Calculated properties

- AlCHfTi2 (P4/mmm, #123): DFT-r2SCAN average interband dielectric loss factor ε″ over the 800–2500 nm band 17